Formula, Theory, Remark, Result
"InAs/Al0.125Ga0.875As0.1875Sb0.8125, (001) orientation, at the in-plane lattice constant of InAs", HSE06 + SOC, -, electron barrier from InAs into Al0.125Ga0.875As0.1875Sb0.8125 0.758 eV; hole barrier from InAs into Al0.125Ga0.875As0.1875Sb0.8125 -0.468 eV; calculated band gap Eg of InAs 0.300 eV; calculated band gap Eg of Al0.125Ga0.875As0.1875Sb0.8125 0.590 eV
"InP/In0.8125Ga0.1875As0.4375P0.5625, (001) orientation, at the in-plane lattice constant of InP", HSE06 + SOC, -, electron barrier from InP into In0.8125Ga0.1875As0.4375P0.5625 -0.170 eV; hole barrier from InP into In0.8125Ga0.1875As0.4375P0.5625 -0.226 eV; calculated band gap Eg of InP 1.384 eV; calculated band gap Eg of In0.8125Ga0.1875As0.4375P0.5625 0.988 eV
"β-In0.25Ga1.75O3/β-Al0.25Ga1.75O3, (010) orientation, at the in-plane lattice constant of β-Al0.25Ga1.75O3", a dielectric-dependent hybrid + SOC, -, electron barrier from β-In0.25Ga1.75O3 into β-Al0.25Ga1.75O3 0.481 eV; calculated band gap Eg of β-In0.25Ga1.75O3 4.877 eV; calculated band gap Eg of β-Al0.25Ga1.75O3 5.310 eV
PbSn0.5Ti0.5O3/BaHf0.75Sn0.25O3 on Sr0.5Pb0.5ZrO3(001), a dielectric-dependent hybrid + SOC, this method failed a lab check: barrier for electrons, electron barrier from PbSn0.5Ti0.5O3 into BaHf0.75Sn0.25O3 2.069 eV
AlAs/In0.3125Ga0.6875As0.125P0.875 on GaAs(001), HSE06 + SOC, -, electron barrier from AlAs into In0.3125Ga0.6875As0.125P0.875 0.074 eV; hole barrier from AlAs into In0.3125Ga0.6875As0.125P0.875 -0.203 eV; calculated band gap Eg of AlAs 1.971 eV; calculated band gap Eg of In0.3125Ga0.6875As0.125P0.875 1.842 eV
"Hg0.375Cd0.625S/Hg0.0625Cd0.375Mg0.5625S, (001) orientation, at the in-plane lattice constant of Hg0.375Cd0.625S", HSE06 + SOC, -, electron barrier from Hg0.375Cd0.625S into Hg0.0625Cd0.375Mg0.5625S 1.04 eV; hole barrier from Hg0.375Cd0.625S into Hg0.0625Cd0.375Mg0.5625S 0.552 eV; calculated band gap Eg of Hg0.375Cd0.625S 1.37 eV; calculated band gap Eg of Hg0.0625Cd0.375Mg0.5625S 2.96 eV
"InAs0.125P0.875/In0.375Ga0.625As, (001) orientation, at the in-plane lattice constant of InP", HSE06 + SOC, -, electron barrier from InAs0.125P0.875 into In0.375Ga0.625As -0.236 eV; hole barrier from InAs0.125P0.875 into In0.375Ga0.625As -0.396 eV; calculated band gap Eg of InAs0.125P0.875 1.234 eV; calculated band gap Eg of In0.375Ga0.625As 0.602 eV
"β-Al1.5In0.5O3/β-Ga2O3, (001) orientation, at the in-plane lattice constant of β-Ga2O3", a dielectric-dependent hybrid + SOC, -, electron barrier from β-Al1.5In0.5O3 into β-Ga2O3 -0.813 eV; calculated band gap Eg of β-Al1.5In0.5O3 6.107 eV; calculated band gap Eg of β-Ga2O3 5.041 eV
"In0.1875Al0.8125As/GaAs0.5625P0.4375, (001) orientation, at the in-plane lattice constant of GaAs", HSE06 + SOC, -, electron barrier from In0.1875Al0.8125As into GaAs0.5625P0.4375 0.096 eV; hole barrier from In0.1875Al0.8125As into GaAs0.5625P0.4375 -0.272 eV; calculated band gap Eg of In0.1875Al0.8125As 1.848 eV; calculated band gap Eg of GaAs0.5625P0.4375 1.672 eV
Al0.625Ga0.375N/In0.125Al0.875N on AlN(0001), HSE06 + SOC, -, electron barrier from Al0.625Ga0.375N into In0.125Al0.875N -0.179 eV; calculated band gap Eg of Al0.625Ga0.375N 4.692 eV; calculated band gap Eg of In0.125Al0.875N 4.462 eV
"In0.75Ga0.25As0.8125Sb0.1875/In0.125Al0.875As0.125Sb0.875, (001) orientation, at the in-plane lattice constant of InAs", HSE06 + SOC, -, electron barrier from In0.75Ga0.25As0.8125Sb0.1875 into In0.125Al0.875As0.125Sb0.875 1.28 eV; hole barrier from In0.75Ga0.25As0.8125Sb0.1875 into In0.125Al0.875As0.125Sb0.875 -0.0322 eV; calculated band gap Eg of In0.75Ga0.25As0.8125Sb0.1875 0.164 eV; calculated band gap Eg of In0.125Al0.875As0.125Sb0.875 1.41 eV
GaAs0.5P0.5/Al0.1875Ga0.8125As0.0625P0.9375 on GaP0.9375Sb0.0625(001), HSE06 + SOC, -, electron barrier from GaAs0.5P0.5 into Al0.1875Ga0.8125As0.0625P0.9375 -0.155 eV; hole barrier from GaAs0.5P0.5 into Al0.1875Ga0.8125As0.0625P0.9375 0.412 eV; calculated band gap Eg of GaAs0.5P0.5 1.901 eV; calculated band gap Eg of Al0.1875Ga0.8125As0.0625P0.9375 2.157 eV